r2SCAN+rVV10, with polar phonons by Feynman's polaron gives Zn$_2$SiSe$_4$ in I-4 a mass of the electrons' large polaron of 0.203 mₑ.
r2SCAN+rVV10, with polar phonons by Feynman's polaron predicts that NaSrP in P-62m has a mass of the electrons' large polaron of 0.376 mₑ.
r2SCAN, with polar phonons by Feynman's polaron gives Ra$_2$LuSbO$_6$ in Fm-3m a mass of the electrons' large polaron of 0.458 mₑ and a mass of the holes' large polaron of 14.439 mₑ.
r2SCAN+rVV10, with polar phonons by Feynman's polaron gives 2H-cadmium iodide a mass of the electrons' large polaron of 0.794 mₑ.
r2SCAN, with polar phonons by Feynman's polaron gives rhombohedral BiAlO3 in R3c a mass of the electrons' large polaron of 0.509 mₑ.
r2SCAN+rVV10, with polar phonons by Feynman's polaron gives wurtzite lithium iodide a mass of the electrons' large polaron of 0.435 mₑ and a mass of the holes' large polaron of 2.887 mₑ.
r2SCAN, with polar phonons by Feynman's polaron predicts that Zr$_2$N$_2$Se in P6$_3$/mmc has a mass of the electrons' large polaron of 0.473 mₑ.
r2SCAN+rVV10 predicts that LiSrP in P6$_3$/mmc has a mass of the electrons' large polaron of 0.589 mₑ, a Fröhlich coupling α of the electrons of 1.37, a binding of the electrons' large polaron of 47.2 meV, a Fröhlich coupling α of the holes of 1.24, a binding of the holes' large polaron of 42.5 meV and a mean energy of the longitudinal polar phonons of 34 meV.
r2SCAN+rVV10, with polar phonons by Feynman's polaron predicts that NaCaP in P-62m has a mass of the electrons' large polaron of 0.411 mₑ.
r2SCAN+rVV10, with polar phonons by Feynman's polaron gives tetragonal BaCu$_2$S$_2$ a mass of the electrons' large polaron of 0.322 mₑ.
r2SCAN, with polar phonons by Feynman's polaron predicts that HgZn2F6 in P-31m has a mass of the electrons' large polaron of 0.917 mₑ.
r2SCAN+rVV10, with polar phonons by Feynman's polaron predicts that Ba$_2$MgP$_2$ in Ibam has a mass of the electrons' large polaron of 0.438 mₑ and a mass of the holes' large polaron of 0.511 mₑ.
r2SCAN predicts that lithium permanganate (LiMnO$_4$) in Cmcm has a mass of the electrons' large polaron of 2.953 mₑ, a Fröhlich coupling α of the electrons of 2.99, a binding of the electrons' large polaron of 176.7 meV, a mean energy of the longitudinal polar phonons of 57 meV, an electronic permittivity behind the polarons of 3.59 and a static permittivity behind the polarons of 7.8.
r2SCAN, with polar phonons by Feynman's polaron gives zincblende magnesium selenide in F-43m a mass of the electrons' large polaron of 0.245 mₑ and a mass of the holes' large polaron of 2.039 mₑ.
r2SCAN+rVV10 predicts that NaBaP in P-62m has a mass of the electrons' large polaron of 0.473 mₑ, a Fröhlich coupling α of the electrons of 1.09, a binding of the electrons' large polaron of 34.1 meV, a Fröhlich coupling α of the holes of 1.14, a binding of the holes' large polaron of 35.7 meV and a mean energy of the longitudinal polar phonons of 31 meV.
r2SCAN, with polar phonons by Feynman's polaron gives InGaTeO6 in P312 a mass of the electrons' large polaron of 0.311 mₑ.
r2SCAN, with polar phonons by Feynman's polaron predicts that RbNaO in P4/nmm has a mass of the electrons' large polaron of 0.593 mₑ.